Computed values

## La6NiAu2 in P21/c
r2SCAN results
E_hull: 43 meV/atom
cohesive energy: 4.35 eV/atom
DOS(E_F): 1.07 per eV per atom
bare linear specific-heat coefficient γ_b: 22.77 mJ/(mol K²)
density ρ: 7.51 g/cm3
energy of formation including the spin-orbit interaction: -0.465 eV/atom

## Sc2ZnP in Amm2
r2SCAN results
E_hull: 97 meV/atom
cohesive energy: 4.18 eV/atom
DOS(E_F): 0.59 per eV per atom
bare linear specific-heat coefficient γ_b: 5.56 mJ/(mol K²)
density ρ: 4.32 g/cm3

## orthorhombic Zr5Co2Au2 in Cmce
r2SCAN results
E_hull: 96 meV/atom
cohesive energy: 5.30 eV/atom
DOS(E_F): 0.87 per eV per atom
bare linear specific-heat coefficient γ_b: 18.36 mJ/(mol K²)
density ρ: 9.34 g/cm3
energy of formation including the spin-orbit interaction: -0.348 eV/atom

## tetragonal ScPt3Zn2 in P4/mmm
r2SCAN results
E_hull: 69 meV/atom
cohesive energy: 4.85 eV/atom
DOS(E_F): 0.30 per eV per atom
bare linear specific-heat coefficient γ_b: 4.20 mJ/(mol K²)
density ρ: 13.92 g/cm3
energy of formation including the spin-orbit interaction: -0.819 eV/atom

## trigonal Ag2GaAl2 in P-3m1
r2SCAN results
E_hull: 78 meV/atom
cohesive energy: 3.11 eV/atom
DOS(E_F): 0.33 per eV per atom
bare linear specific-heat coefficient γ_b: 3.85 mJ/(mol K²)
density ρ: 6.75 g/cm3

## orthorhombic Ti3Co5 in Cmmm
r2SCAN results
E_hull: 28 meV/atom
cohesive energy: 4.99 eV/atom
DOS(E_F): 0.45 per eV per atom
bare linear specific-heat coefficient γ_b: 8.48 mJ/(mol K²)
density ρ: 7.23 g/cm3

## monoclinic CoMn2S4 in C2/m
r2SCAN results
E_hull: 89 meV/atom
cohesive energy: 4.03 eV/atom
DOS(E_F): 0.38 per eV per atom
bare linear specific-heat coefficient γ_b: 6.23 mJ/(mol K²)
density ρ: 4.28 g/cm3

## Ba2Au5In3 in Ibam
r2SCAN results
E_hull: 24 meV/atom
cohesive energy: 3.47 eV/atom
DOS(E_F): 0.41 per eV per atom
bare linear specific-heat coefficient γ_b: 9.6 mJ/(mol K²)
density ρ: 10.31 g/cm3
energy of formation including the spin-orbit interaction: -0.629 eV/atom

## hexagonal NdHg2 in P6/mmm
r2SCAN results
remark: 4f levels left out
E_hull: 0.0 meV/atom
DOS(E_F): 0.67 per eV per atom
bare linear specific-heat coefficient γ_b: 4.74 mJ/(mol K²)
density ρ: 11.92 g/cm3
energy of formation including the spin-orbit interaction: -0.569 eV/atom

## hexagonal SrCu4Ga6 in P-6m2
r2SCAN results
E_hull: 58 meV/atom
cohesive energy: 3.35 eV/atom
DOS(E_F): 0.28 per eV per atom
bare linear specific-heat coefficient γ_b: 7.2 mJ/(mol K²)
density ρ: 7.09 g/cm3

## orthorhombic CaPtAl in Pbcm
r2SCAN results
E_hull: 10 meV/atom
cohesive energy: 4.81 eV/atom
DOS(E_F): 0.39 per eV per atom
bare linear specific-heat coefficient γ_b: 2.73 mJ/(mol K²)
density ρ: 6.98 g/cm3
energy of formation including the spin-orbit interaction: -1.004 eV/atom

## Y5NbRu6 in Immm
r2SCAN results
E_hull: 24 meV/atom
cohesive energy: 5.73 eV/atom
DOS(E_F): 0.51 per eV per atom
bare linear specific-heat coefficient γ_b: 14.5 mJ/(mol K²)
density ρ: 8.40 g/cm3

## hexagonal Y2Ni3Ga6 in P-62m
r2SCAN results
E_hull: 88 meV/atom
cohesive energy: 4.11 eV/atom
DOS(E_F): 0.50 per eV per atom
bare linear specific-heat coefficient γ_b: 12.9 mJ/(mol K²)
density ρ: 6.87 g/cm3

## monoclinic Y2Fe3Al9 in C2/c
r2SCAN results
E_hull: 62 meV/atom
cohesive energy: 4.26 eV/atom
DOS(E_F): 0.43 per eV per atom
bare linear specific-heat coefficient γ_b: 14.1 mJ/(mol K²)
density ρ: 4.30 g/cm3

## orthorhombic TlPb2IrO8 in Cmmm
r2SCAN results
E_hull: 59 meV/atom
cohesive energy: 3.98 eV/atom
DOS(E_F): 0.06 per eV per atom
bare linear specific-heat coefficient γ_b: 1.6 mJ/(mol K²)
density ρ: 9.73 g/cm3
energy of formation including the spin-orbit interaction: -0.811 eV/atom

## hexagonal MgAg4In2 in P63/mmc
r2SCAN results
E_hull: 60 meV/atom
cohesive energy: 2.62 eV/atom
DOS(E_F): 0.18 per eV per atom
bare linear specific-heat coefficient γ_b: 3.01 mJ/(mol K²)
density ρ: 8.31 g/cm3

## monoclinic Sc6InP2Se3 in C2/m
r2SCAN results
E_hull: 92 meV/atom
cohesive energy: 4.96 eV/atom
DOS(E_F): 0.35 per eV per atom
bare linear specific-heat coefficient γ_b: 9.8 mJ/(mol K²)
density ρ: 4.58 g/cm3

## Ti3SnB in Pm-3m
r2SCAN results
E_hull: 60 meV/atom
cohesive energy: 5.23 eV/atom
DOS(E_F): 0.64 per eV per atom
bare linear specific-heat coefficient γ_b: 7.50 mJ/(mol K²)
density ρ: 5.69 g/cm3
energy of formation including the spin-orbit interaction: -0.530 eV/atom

## Nb3Co5 in Cmmm
r2SCAN results
E_hull: 65 meV/atom
cohesive energy: 5.40 eV/atom
DOS(E_F): 0.52 per eV per atom
bare linear specific-heat coefficient γ_b: 9.68 mJ/(mol K²)
density ρ: 8.79 g/cm3

## tetragonal Ba2AgZn4Si3 in P-4m2
r2SCAN results
E_hull: 61 meV/atom
cohesive energy: 2.98 eV/atom
DOS(E_F): 0.32 per eV per atom
bare linear specific-heat coefficient γ_b: 7.5 mJ/(mol K²)
density ρ: 5.76 g/cm3

## orthorhombic ScIrGa4 in Cmcm
r2SCAN results
E_hull: 71 meV/atom
cohesive energy: 4.31 eV/atom
DOS(E_F): 0.31 per eV per atom
bare linear specific-heat coefficient γ_b: 4.32 mJ/(mol K²)
density ρ: 8.40 g/cm3
energy of formation including the spin-orbit interaction: -0.552 eV/atom

## rhombohedral CaYTe2 in R-3m
r²SCAN+rVV10 results
E_hull: 29 meV/atom
cohesive energy: 4.62 eV/atom
DOS(E_F): 0.42 per eV per atom
bare linear specific-heat coefficient γ_b: 3.92 mJ/(mol K²)
density ρ: 5.30 g/cm3
energy of formation including the spin-orbit interaction: -1.714 eV/atom

## Pd4Au3In4 in Immm
r2SCAN results
E_hull: 48 meV/atom
cohesive energy: 3.69 eV/atom
DOS(E_F): 0.28 per eV per atom
bare linear specific-heat coefficient γ_b: 7.3 mJ/(mol K²)
density ρ: 12.16 g/cm3
energy of formation including the spin-orbit interaction: -0.395 eV/atom

## orthorhombic BaMgAgZn2 in Imm2
r2SCAN results
E_hull: 67 meV/atom
cohesive energy: 2.08 eV/atom
DOS(E_F): 0.58 per eV per atom
bare linear specific-heat coefficient γ_b: 6.80 mJ/(mol K²)
density ρ: 5.49 g/cm3